Computed values

According to LDA, cubic Co2Si (Fm-3m, No. 225) has an electronic density of states near the Fermi level (within about 0.4 eV) of 1.496 states/eV per atom.